Computed values

When LiY3Tl4 [R-3m] is calculated with r2SCAN, the mean atomic volume is 25.9 A^3/atom.
When Rb6O(PO4)Cl [F-43m] is calculated with r2SCAN, the hull distance is 65 meV per atom, the E_coh per atom is 3.77 eV/atom and the crystal density is 3.33 g/cm³.
We ran r2SCAN+rVV10 on Rb2PbThSe4 [P2/m] (300 K) and found that its cubic-to-harmonic force ratio in percent at classical thermal displacements is 22, its four-phonon scattering as a percentage of all scattering of heat-carrying phonons is 10 and its coherences' conductivity κ_C as a percentage of total lattice thermal conductivity is 9.
When neutral V_Mg in Mg3MnTe4 [P-4m2] (Wyckoff 2f, x = 0.5, y = 0.5, z = 0.25, magnesium-rich growth conditions) is calculated with r2SCAN+rVV10, the E_form is 4.28 eV.
We ran r2SCAN on ZrTcO4 [I4_1md] and found that its bulk modulus is 227 GPa.
We ran r2SCAN on TaNbO2N2 [C2/m] and found that its occupation n_2p per N atom is 4.1 and its nitrogen 2p band centre (filled states only, valence band top at zero) is -2.20 eV.
We ran r2SCAN on NbRuIrCo [Pmmm] and found that its formation energy per atom is -0.31 eV/atom.
When La_Ca in Ca3Al3NbSi2O14 [P321] is calculated with HSE06 (remark: further charges may be stable), the (0/+1) defect level above the top of the valence band is 4.62 eV and the (0/+1) defect level below the bottom of the conduction band is 0.97 eV.